| compound | symmetry | case | method | mean transverse strain [%] |
|---|---|---|---|---|
| SnSb3 | R-3m | +1% uniaxial strain along [11-20] | DFT (r2SCAN) | -0.352 |
| Ba4Ta2O9 | P63/m | +1.2% uniaxial strain along [1-100] | hybrid DFT (HSE06) | -0.406 |
| PtHgF6 | R-3 | -1.6% uniaxial strain along [0001] | hybrid DFT (HSE06) | 0.889 |
| tetragonal SiS2 | I-42d, no. 122 | ε_[110] = +1.5%, uniaxial | DFT (r2SCAN) | -0.343 |
| tetragonal HfZrPt2AlBi | I-4, no. 82 | ε_[001] = +1%, uniaxial | DFT (r2SCAN) | -0.317 |
| Ni2B | I4/mcm | -1.2% uniaxial strain along [001] | DFT (r2SCAN) | 0.338 |
| V4ZnC2As | P-6m2 | -1.5% uniaxial strain along [11-20] | DFT (r2SCAN) | 0.379 |